Task: estimate the DFT (r2SCAN) result for AlBi2Sc6 [P-62m].
Answer: plasma frequency ωp 1.64 eV, root-mean-square Fermi velocity 1.85 ×10⁵ m/s, λ × ρ0 39.0 ×10⁻¹⁶ Ω m², minimum plasma frequency 1.41 eV, largest principal plasma frequency 2.02 eV and resistivity–mean free path product along the best axis 27.4 ×10⁻¹⁶ Ω m²

Task: estimate the a thermal average over PBEsol's bands (fitted to HSE06's, with spin-orbit coupling) result for CdP2Si [I-42d].
Answer: hole conductivity effective mass (HSE06 bands) 0.467 m0

Q: What does OFR2 give for a Zr-on-Sc substitution (Zr_Sc) in O8ScSi2Ta [I-4] (1-in-4 replacement)?
A: The net spin magnetization integrated over the cell is 0.998 Bohr magnetons and the largest on-site spin moment is 0.193 Bohr magnetons.

Task: estimate the DFT (r2SCAN) result for the (100) face of NiRuSi2Sr [I-4m2] (4.0 Å thick film).
Answer: E_surf 1.60 J m-2

Q: What does hybrid DFT (HSE06) give for Bi2WO6 [Aea2] (-4.5% biaxial strain in the (001) plane)?
A: The maximum first-shell bond length around oxygen is 2.824 Å and the lattice strain perpendicular to the (001) planes is 1.801 %.

Task: estimate the hybrid DFT (HSE06) result for AcNp3O12Rb4 [Im-3m].
Answer: calculated band gap 2.92 eV

Task: estimate the r2SCAN+rVV10 result for C36H30I2P2Pd [P-1].
Answer: effective mass of electrons in the [1−10] direction 1.4 m0 and conduction-band effective mass at 7° from the normal to the (001) plane 18 m0

Q: What does DFT (r2SCAN) give for IrMg2 [Cmcm]?
A: The reflectivity for light of wavelength 450 nm is 46 %, the reflectivity for light of wavelength 550 nm is 55 %, the reflectivity for light of wavelength 633 nm is 57 % and the reflectivity for light of wavelength 650 nm is 57 %.

Task: estimate the DFT (r2SCAN) result for Cr5V [Cmmm].
Answer: μ0M 0.066 T and spin polarisation P(EF) -53 %

Q: What does DFT (r2SCAN) give for Cu2LaZn4 [I4/mmm]?
A: The EFG tensor eigenvalue Vzz for La is -3.12 ×10²¹ V/m², the EFG asymmetry (La) is 0.00, the modulus of the lanthanum nuclear quadrupole coupling e²Qq/h is 15.5 MHz, the max. NQR freq. (La) is 3.33 MHz, the EFG tensor eigenvalue Vzz for Cu is -1.83 ×10²¹ V/m² and the EFG asymmetry (Cu) is 0.00.

Task: estimate the MVS result for C11H24Cl6Ga2Te2 [P-1] (at 1 gigapascals).
Answer: calculated band gap 4.67 eV

Q: What does DFT (r2SCAN) give for GaNiTa [F-43m]?
A: The NN Ni–Ga separation is 2.47 Å and the NN Ta–Ni separation is 2.47 Å.

Task: estimate the DFT (r2SCAN) result for Mn2MoNSn [P4/mmm].
Answer: atomic volume 13.7 Å^3/atom

Task: estimate the DFT (r2SCAN) result for beta-O9P2Zr2.
Answer: fixed-lattice el-ph contribution to dE_g/dT at 300 K -0.59 meV/K, fixed-lattice el-ph contribution to ΔEg(ZPR) -687 meV and explicit electron-phonon contribution to the Eg shift at 300 K (zero-point plus thermal) -774 meV

Q: What does DFT (r2SCAN) give for ordered Mg0.75Zn0.25O [Pm-3m]?
A: The theoretical density is 4.46 g/cm^3, the energy above the convex hull of competing phases is 22 meV atom⁻¹ and the cohesive energy is 4.86 eV atom⁻¹.

Task: estimate the r2SCAN+U result for CeHg2I8Rb [P-1].
Answer: EFG tensor eigenvalue Vzz for Rb -3.49 ×10²¹ V/m², EFG asymmetry (Rb) 0.21, modulus of the rubidium nuclear quadrupole coupling e²Qq/h 11.3 MHz and max. NQR freq. (Rb) 5.67 MHz

Task: estimate the DFT (r2SCAN) result for K3Mo2Nb2O12Sr [Fdd2].
Answer: net magnetic moment μ 0.00 μB per atom

Task: estimate the r2SCAN+rVV10 result for MgSb4Se7 [C2/m].
Answer: theoretical density 5.47 g/cm^3, energy above the convex hull of competing phases 12 meV atom⁻¹ and cohesive energy 3.12 eV atom⁻¹

Q: What does DFT (r2SCAN) give for Ca4O(PO4)2 [P21] (remark: signs depend on the cell's orientation)?
A: The lattice contribution to the linear electro-optic coefficient r41 is 0.46 pm/V, the lattice contribution to the linear electro-optic coefficient r22 is -0.44 pm/V, the lattice contribution to the linear electro-optic coefficient r43 is -0.27 pm/V, the lattice contribution to the linear electro-optic coefficient r61 is 0.10 pm/V, the lattice contribution to the linear electro-optic coefficient r12 is 0.07 pm/V and the lattice contribution to the linear electro-optic coefficient r63 is -0.01 pm/V.

Q: What does DFT (r2SCAN) give for Cu3HMg [Pm-3m]?
A: The theoretical density is 6.54 g/cm^3, the energy above the convex hull of competing phases is 200 meV atom⁻¹ and the electronic DOS g(EF) is 0.22 per eV per atom.

Q: What does HSE06 with spin–orbit coupling give for Sb2SeTe2 [R3m]?
A: The intrinsic σ/τ at 300 K is 0.0035 ×10¹⁸ per Ω m s, the intrinsic σ/τ at 600 K is 0.19 ×10¹⁸ per Ω m s and the intrinsic σ/τ at 900 K is 1.1 ×10¹⁸ per Ω m s.

Q: What does DFT (r2SCAN) give for AlLa2Zn7 [P-4m2] (remark: metallic, and in good metals electrons carry most of the heat)?
A: The K/G is 1.94, the longitudinal wave velocity is 4.46 km s⁻¹, the sound velocity vT (shear mode) is 2.47 km s⁻¹, the vm is 2.75 km s⁻¹, the θD is 304 K and the amorphous limit of the lattice thermal conductivity is 0.72 W/(m·K).

Task: estimate the hybrid DFT (HSE06) result for Ag3KRb2Sb2 [R-3m].
Answer: calculated minimum direct band gap 1.915 eV

Q: What does DFT (r2SCAN) give for Ba4CePd3O12 [C2/m]?
A: The E_hull is 0.0 meV atom⁻¹, the cohesive energy is 5.05 eV atom⁻¹ and the theoretical density is 6.68 g/cm^3.